{"compound": "Zn2InSbO6", "space_group": "R3", "method": "r2SCAN", "u_rms of Zn along c at 298 K [Å]": 0.099, "r.m.s. amplitude of thermal vibration of Zn transverse to the c-axis at T = 298 K [Å]": 0.075, "u_rms of In along c at 298 K [Å]": 0.068, "r.m.s. amplitude of thermal vibration of In transverse to the c-axis at T = 298 K [Å]": 0.062, "u_rms of Sb along c at 298 K [Å]": 0.058, "r.m.s. amplitude of thermal vibration of Sb transverse to the c-axis at T = 298 K [Å]": 0.055}
{"compound": "orthorhombic perovskite CaHfO3", "method": "r2SCAN", "mean phonon frequency ⟨ω⟩ for Ca atoms [cm-1]": 210, "mean phonon frequency ⟨ω⟩ for Hf atoms [cm-1]": 164, "mean phonon frequency ⟨ω⟩ for O atoms [cm-1]": 413}
{"compound": "Al2O3", "system": "migration of the zinc interstitial, θ-phase, neutral", "method": "CCSD(T) embedded in RPA+", "remark": "this method missed its lab check", "E_mig for diffusion along [0 1 0] [eV]": 0.53}
{"compound": "MgPtZn2", "space_group": "I4/mmm", "method": "PBEsol with spin–orbit coupling", "temperature coefficient of resistance (TCR) at 300 K [% per K]": 0.35, "resistivity ρ at T = 77 K [μΩ·cm]": 1.5, "8 nm wire resistivity at 300 K along the best of three axes [μΩ·cm]": 19, "current-weighted electron mean free path at 300 K [nm]": 17, "Drude momentum relaxation time at 300 K [fs]": 16, "electronic contribution to the thermal conductivity at 300 K (Wiedemann–Franz law) [W/m·K]": 94}